Computed values

r2SCAN gives Ag₂ZnAl in P4/mmm, No. 123 a product of resistivity and electron mean free path along the least favourable axis of 11.7 ×10⁻¹⁶ Ω m².

r2SCAN predicts that Ca₇Pt₄Sn₁₃ in P4/m, No. 83 has a product of resistivity and electron mean free path along the least favourable axis of 48.8 ×10⁻¹⁶ Ω m².

r2SCAN gives Sr2NiIrIn4 in Amm2 a product of resistivity and electron mean free path along the least favourable axis of 28.1 ×10⁻¹⁶ Ω m².

r2SCAN predicts that Yb₇Co₄InGe₁₂ in P4/m, No. 83 has a product of resistivity and electron mean free path along the least favourable axis of 45.6 ×10⁻¹⁶ Ω m².

r2SCAN gives La₃Ag₈Zn₃ in C2/m, No. 12 a product of resistivity and electron mean free path along the least favourable axis of 22.1 ×10⁻¹⁶ Ω m².

r2SCAN predicts that BaMgZnSi₂ in I4̄m2, No. 119 has a product of resistivity and electron mean free path along the least favourable axis of 57.0 ×10⁻¹⁶ Ω m².

r2SCAN predicts that TiTaVRh in P4mm has a product of resistivity and electron mean free path along the least favourable axis of 40.7 ×10⁻¹⁶ Ω m².

r2SCAN predicts that Ag2Au8Ga in C2/m has a product of resistivity and electron mean free path along the least favourable axis of 13.5 ×10⁻¹⁶ Ω m².

r2SCAN predicts that Li₃Rh₂Al₄ in P3̄m1, No. 164 has a product of resistivity and electron mean free path along the least favourable axis of 12.4 ×10⁻¹⁶ Ω m².

r2SCAN gives CaNi2Sn3 in C2/m a product of resistivity and electron mean free path along the least favourable axis of 41.2 ×10⁻¹⁶ Ω m².

r2SCAN gives LaNiPtSn₂ in P2₁/m, No. 11 a product of resistivity and electron mean free path along the least favourable axis of 29.0 ×10⁻¹⁶ Ω m².

r2SCAN gives Hf₂AuC in R3̄m, No. 166 a product of resistivity and electron mean free path along the least favourable axis of 32.0 ×10⁻¹⁶ Ω m².

r2SCAN gives Pt2PdGe in Fmmm a product of resistivity and electron mean free path along the least favourable axis of 65.7 ×10⁻¹⁶ Ω m².

r2SCAN predicts that Zr₃Zn₂Ga₄ in C2/m, No. 12 has a product of resistivity and electron mean free path along the least favourable axis of 39.8 ×10⁻¹⁶ Ω m².

r2SCAN gives SrAu in Pnma, No. 62 a product of resistivity and electron mean free path along the least favourable axis of 29.8 ×10⁻¹⁶ Ω m².

r2SCAN predicts that BaPt3Ge2 in C2/m has a product of resistivity and electron mean free path along the least favourable axis of 40.8 ×10⁻¹⁶ Ω m².

r2SCAN predicts that MnFe₂ in Cmcm, No. 63 has a product of resistivity and electron mean free path along the least favourable axis of 98.6 ×10⁻¹⁶ Ω m².

r2SCAN gives TaNiAs₂ in P3̄m1, No. 164 a product of resistivity and electron mean free path along the least favourable axis of 12.3 ×10⁻¹⁶ Ω m².

r2SCAN gives Ca2Cu3ZnP4 in P-4m2 a product of resistivity and electron mean free path along the least favourable axis of 324 ×10⁻¹⁶ Ω m².

r2SCAN gives Fe₅Si in Cmmm, No. 65 a product of resistivity and electron mean free path along the least favourable axis of 11.9 ×10⁻¹⁶ Ω m² and a degree of transport spin polarisation of 50 %.

r²SCAN+rVV10 predicts that Ba2Zn in I4/mmm has a product of resistivity and electron mean free path along the least favourable axis of 23.4 ×10⁻¹⁶ Ω m².

r2SCAN predicts that Ba₄YZn₅ in P4/mmm, No. 123 has a product of resistivity and electron mean free path along the least favourable axis of 35.1 ×10⁻¹⁶ Ω m².

r2SCAN predicts that YPbSn in Cmcm has a product of resistivity and electron mean free path along the least favourable axis of 18.3 ×10⁻¹⁶ Ω m².

r2SCAN gives CaCu₃Ga₅ in Cmcm, No. 63 a product of resistivity and electron mean free path along the least favourable axis of 21.2 ×10⁻¹⁶ Ω m².